* ZnAcGeH (P3m1, #156): r²SCAN E$_{hull}$ 0.0 meV/atom, cohesion energy 3.54 eV/atom, ρ$_{calc}$ 7.97 g/cm^3, formation energy with SOC -0.737 eV/atom
* ordered W$_{0.25}$Mo$_{0.75}$TeSe (P3m1, #156): r2SCAN+rVV10 E$_{hull}$ 52 meV/atom, cohesion energy 4.38 eV/atom, ρ$_{calc}$ 7.80 g/cm^3, formation energy with SOC -0.433 eV/atom
* Gd$_5$O$_{10}$Te$_2$Br$_3$ (C2/m, #12): r²SCAN E$_{hull}$ 0.0 meV/atom, cohesion energy 5.62 eV/atom, ρ$_{calc}$ 6.65 g/cm^3, formation energy with SOC -2.759 eV/atom
* ordered Mg$_{0.5}$Zn$_{0.5}$Se$_{0.5}$S$_{0.5}$ (P3m1, #156): r²SCAN E$_{hull}$ 86 meV/atom, cohesion energy 3.34 eV/atom, ρ$_{calc}$ 3.66 g/cm^3
* ordered Hg$_{0.5}$Cd$_{0.5}$CO$_3$ (C2/c, #15): r²SCAN E$_{hull}$ 26 meV/atom, cohesion energy 4.62 eV/atom, ρ$_{calc}$ 5.93 g/cm^3, formation energy with SOC -1.233 eV/atom
* C$_{18}$H$_{14}$Cl$_2$N$_2$Pt (C2/c, #15): r2SCAN+rVV10 E$_{hull}$ 206 meV/atom, cohesion energy 5.21 eV/atom, ρ$_{calc}$ 2.26 g/cm^3, formation energy with SOC -0.074 eV/atom
* CsHgScCl6 (P312): r2SCAN+rVV10 E$_{hull}$ 59 meV/atom, cohesion energy 3.43 eV/atom, ρ$_{calc}$ 3.29 g/cm^3, formation energy with SOC -1.911 eV/atom
* VZrO$_4$ (I4$_1$md, #109): r2SCAN+U E$_{hull}$ 104 meV/atom, ρ$_{calc}$ 5.03 g/cm^3